## platinum digermanide [#58]
PBE results
cell volume V (6 atoms): 109.3 Å³